DFT results

- Ag7TaO6 [R3]: r2SCAN meta-GGA unit-cell volume (hexagonal axes, 42 atoms) 663.6 Å³
- MgInCl3 [R-3c]: r²SCAN+rVV10 unit cell volume (hexagonal axes) 721.2 Å³, number of formula units Z 6, volume per atom 24.04 Å³
- NdSn4Sb4 [R-3m, no. 166]: DFT (PBEsol) volume of the unit cell (hexagonal axes, 27 atoms) 796.2 Å³
- hexagonal close-packed rhenium: MACE-MPA-0 (machine-learned potential) volume of the conventional unit cell 30.37 Å³, number of atoms in the cell 2
- O3-NaTiO2: r2SCAN meta-GGA unit cell volume (hexagonal axes) 127.4 Å³, number of atoms in the cell 12
- LiSrBi [Pnma, no. 62]: HSE06+D3 cell volume 319.0 Å³, number of formula units Z 4
- AlGaO3 [Pnma, no. 62]: DFT (PBEsol) cell volume 185.2 Å³, number of atoms in the cell 20, volume per atom 9.260 Å³
- Zn2Hg4Se5Te [P3m1, no. 156]: PET-OMAD-S (machine-learned potential) volume of the conventional unit cell (12 atoms) 329.9 Å³
- Nb7B2 [P4/mbm, no. 127]: r2SCAN meta-GGA unit-cell volume 1089 Å³, number of atoms in the cell 72
- CsMoSe2 [Cmmm, no. 65]: r2SCAN meta-GGA volume of the unit cell 496.5 Å³, number of atoms in the cell 16
- Ta2CSi [R-3m, no. 166]: DFT (PBEsol) unit cell volume (hexagonal axes) 165.3 Å³, number of atoms in the cell 12
- HfSnSi2O8 [I-4, no. 82]: DFT (PBEsol) unit cell volume (24 atoms) 232.7 Å³, volume per atom 9.694 Å³
- rocksalt baria [Fm-3m, no. 225]: DFT-LDA cell volume V (Z = 4) 163.2 Å³
- CsCl-type CaTl: r²SCAN+rVV10 cell volume V 56.18 Å³, number of formula units Z 1
- TaSn2 [P6422, no. 181]: DFT-LDA volume of the unit cell 179.5 Å³, number of formula units Z 3
- PdNi2Al [P4/mmm, no. 123]: rMS-RPBEl unit cell volume (4 atoms) 48.98 Å³, volume per atom 12.24 Å³
- KTcO(PO4) [Pna21, no. 33]: r2SCAN meta-GGA cell volume (Z = 8) 895.4 Å³, volume per atom 13.99 Å³
- beta-lanthanum metal: vdW-DF2 volume of the unit cell 162.1 Å³, number of atoms in the cell 4, volume per atom 40.53 Å³
- Ca2BiTaO6 [P4/mmm, no. 123]: PET-OMat-S (machine-learned potential) unit cell volume (Z = 1) 152.8 Å³, volume per atom 15.28 Å³
- Hf3V8Cr [P3m1, no. 156]: r2SCAN meta-GGA unit cell volume (Z = 1) 193.1 Å³
- ScSi2NbO8 [I-4, no. 82]: r2SCAN meta-GGA cell volume V 225.8 Å³, number of formula units Z 2
- Ba3AlAs3 [Cmce, no. 64]: DFT (PBE) volume of the conventional unit cell (56 atoms) 1874 Å³
- Cs2AgBiF6 [Fm-3m, no. 225]: PET-OMAD-S (machine-learned potential) volume of the conventional unit cell (Z = 4) 805.4 Å³
- aluminium monoselenide [R-3m, no. 166]: PET-OMAD-S+D3(BJ) (machine-learned potential) cell volume V (hexagonal axes, Z = 6) 280.5 Å³